Q: What does r2SCAN with HSE06 band edges give for interstitial F in barium silicofluoride (space group R-3m) (in the growth environment that most promotes this defect)?
A: The formation energy with Fermi level at valence band top (charge +1) is 1.32 eV, the formation energy with Fermi level at valence band top (charge 0) is 2.45 eV and the formation energy with Fermi level at valence band top (charge -1) is 5.99 eV.

Q: What does r2SCAN with HSE06 band edges give for the H interstitial in Ca2SiB2O7 (space group P-421m) (in the growth environment that most promotes this defect)?
A: The formation energy with Fermi level at valence band top (charge +1) is -1.86 eV and the formation energy with Fermi level at valence band top (charge -1) is 6.68 eV.

Q: What does r2SCAN with HSE06 band edges give for P substituting for Si in wurtz-stannite Cu2HgSiS4 (in the growth environment that most promotes this defect) (remark: further charges may be stable)?
A: The formation energy with Fermi level at valence band top (charge +1) is -0.30 eV, the formation energy with Fermi level at valence band top (charge 0) is 1.32 eV and the formation energy with Fermi level at valence band top (charge -1) is 2.98 eV.

Task: estimate the r2SCAN with HSE06 band edges result for S substituting for N in α-germanium(IV) nitride (equilibrated with the material's decomposition phases, lattice site 6c (0.0, 0.68, 0.04)).
Answer: formation energy with Fermi level at valence band top (charge -1) 6.35 eV, formation energy with Fermi level at valence band top (charge -2) 10.14 eV and formation energy with Fermi level at valence band top (charge -3) 14.12 eV